{"formula": "HoVB4", "sg": "Pbam", "xc": "r²SCAN", "abs. cross section per particle volume (small sphere in water, 400–700 nm) [μm²/μm³]": 14, "abs. cross section per particle volume (small sphere in water, 700–1350 nm) [μm²/μm³]": 5.0}
{"formula": "Zr4C2SbSe", "sg": "P-6m2", "xc": "r²SCAN", "abs. cross section per particle volume (small sphere in water, 400–700 nm) [μm²/μm³]": 19, "abs. cross section per particle volume (small sphere in water, 700–1350 nm) [μm²/μm³]": 5.4}
{"formula": "La2Ru4IrB4", "sg": "Fmmm", "xc": "r²SCAN", "abs. cross section per particle volume (small sphere in water, 400–700 nm) [μm²/μm³]": 13, "abs. cross section per particle volume (small sphere in water, 700–1350 nm) [μm²/μm³]": 7.0}
{"formula": "Ti4CuInC2", "sg": "P-6m2", "xc": "r²SCAN", "abs. cross section per particle volume (small sphere in water, 400–700 nm) [μm²/μm³]": 13, "abs. cross section per particle volume (small sphere in water, 700–1350 nm) [μm²/μm³]": 6.5}
{"formula": "Zn6Ga8Al", "sg": "P-31m", "xc": "r²SCAN", "abs. cross section per particle volume (small sphere in water, 400–700 nm) [μm²/μm³]": 4.9, "abs. cross section per particle volume (small sphere in water, 700–1350 nm) [μm²/μm³]": 1.4}
{"formula": "LaRhSi", "sg": "P21/c", "xc": "r²SCAN", "abs. cross section per particle volume (small sphere in water, 400–700 nm) [μm²/μm³]": 13, "abs. cross section per particle volume (small sphere in water, 700–1350 nm) [μm²/μm³]": 4.7}
{"formula": "Mg6NiCu", "sg": "Amm2", "xc": "r²SCAN", "abs. cross section per particle volume (small sphere in water, 400–700 nm) [μm²/μm³]": 11, "abs. cross section per particle volume (small sphere in water, 700–1350 nm) [μm²/μm³]": 2.8}
{"formula": "Ba2CeFeO6", "sg": "Fm-3m", "xc": "r2SCAN+U", "abs. cross section per particle volume (small sphere in water, 400–700 nm) [μm²/μm³]": 5.6, "abs. cross section per particle volume (small sphere in water, 700–1350 nm) [μm²/μm³]": 6.3}
{"formula": "Y4SeS3", "sg": "Pm-3m", "xc": "r²SCAN", "abs. cross section per particle volume (small sphere in water, 400–700 nm) [μm²/μm³]": 66, "abs. cross section per particle volume (small sphere in water, 700–1350 nm) [μm²/μm³]": 2.4}
{"formula": "CaPd5Sb3", "sg": "Cmcm", "xc": "r²SCAN", "abs. cross section per particle volume (small sphere in water, 400–700 nm) [μm²/μm³]": 25, "abs. cross section per particle volume (small sphere in water, 700–1350 nm) [μm²/μm³]": 5.3}
{"formula": "Ni3Sb2Se2", "sg": "C2/m", "xc": "r²SCAN", "abs. cross section per particle volume (small sphere in water, 400–700 nm) [μm²/μm³]": 18, "abs. cross section per particle volume (small sphere in water, 700–1350 nm) [μm²/μm³]": 4.8}
{"formula": "Zr6NiAu2", "sg": "P-62m", "xc": "r²SCAN", "abs. cross section per particle volume (small sphere in water, 400–700 nm) [μm²/μm³]": 16, "abs. cross section per particle volume (small sphere in water, 700–1350 nm) [μm²/μm³]": 5.0}